Computed values

AlFeNbNi (space group F$\bar{4}$3m, cubic) was studied in DFT-r2SCAN, where its shortest Fe–Al distance equals 2.58 Å, its shortest Nb–Fe distance equals 2.58 Å and its shortest Nb–Ni distance equals 2.58 Å.

BaIn2O4 (space group P21/c) was studied in DFT-r2SCAN, where its compression modulus equals 125 GPa.

NiO$_2$Rb$_2$ (space group I4/mmm, tetragonal) was studied in r2SCAN+U, where its elastic constant C$_{11}$ equals 40.0 GPa, its elastic constant C$_{12}$ equals 21.2 GPa, its elastic constant C$_{13}$ equals 20.8 GPa, its elastic constant C$_{33}$ equals 70.9 GPa, its elastic constant C$_{44}$ equals 9.3 GPa and its elastic constant C$_{66}$ equals 21.9 GPa.

A Sc vacancy in Cu$_2$GaO$_4$Sc (space group P$\bar{3}$m1, trigonal) was studied in DFT-HSE06, where its E(2-/3-) - E$_{VBM}$ equals 0.99 eV and its E$_{CBM}$ - E(2-/3-) equals 1.53 eV.

Within DFT-HSE06, Cu$_3$K$_4$O$_6$ (space group C2/m, monoclinic) is found to have a magnitude of the largest Cu magnetic moment within atomic spheres of 0.42 μB.

Within DFT-r2SCAN, CuLa$_2$N$_3$ (space group Immm, orthorhombic) (remark: doubtful) is found to have a spin polarization ratio near the Fermi energy of -50.63 %.

Ag$_4$CaIn (space group F$\bar{4}$3m, cubic) was studied in DFT-r2SCAN, where its lightness (L*) equals 89, its CIE a* equals -3, its CIE b* equals 6 and its chroma (C*$_{ab}$) equals 7.

BInSe$_5$Sn (space group C2/m, monoclinic) was studied in r2SCAN+rVV10, where its atomic volume equals 25.0 Å3/atom.

BiBr$_6$CuK (space group C2, monoclinic) was studied in r2SCAN+rVV10, where its atomic volume equals 33.3 Å3/atom.

Within r2SCAN with HSE06 band edges, Li replacing Ca in CaGeO$_3$ (space group P$\bar{1}$, triclinic) (lattice site 2i, frac. coords [0.28, 0.89, 0.87]) is found to have a no-phonon line energy for electron trapping by the defect in charge state 0 of 3.54 eV, a d$_{FC}$ (electron capture, initial charge state 0) of 1.70 eV, an average vibrational quantum for electron capture by a centre of charge 0 of 51 meV, a lower-bound Huang-Rhys factor for capture of an electron by the defect with charge 0 of 33.3, a classical NMP barrier (e⁻ capture, initial charge state 0) of 0.50 eV and a luminescence peak if a centre of charge 0 captures an electron radiatively of 1.84 eV.

Within DFT-r2SCAN, Al$_3$La$_2$RhSi$_2$Y (space group Amm2, orthorhombic) is found to have an imaginary part of the dielectric constant due to interband transitions at 3 eV of 17 and an imaginary part of the dielectric constant due to interband transitions at 5 eV of 8.7.

Ba$_2$BrCINP (space group Cm, monoclinic) (SL with (m, n) = (1, 1)) was studied in DFT (LDA), where its m$_h$* (harmonic average over directions) equals 1.875 m₀.